First-principles data

Within PBEsol+DMFT, Sn2PdLaSi [I4mm] is found to have an electronic heat capacity coefficient γ of 3.340 mJ/(mol K²).

The (001) surface of AlCu2Co2 [I4/mmm] (7.1 Å thick film) was studied in PBEsol+DMFT, where its electronic heat capacity coefficient γ equals 37.355 mJ/(mol K²).

NiCo6In [P4/mmm] (on the lattice of NiCo6Al) was studied in PBEsol+DMFT, where its electronic heat capacity coefficient γ equals 75.176 mJ/(mol K²).

Al2Ti3Zr3Si [P-62m] was studied in PBEsol+DMFT, where its electronic heat capacity coefficient γ equals 30.024 mJ/(mol K²).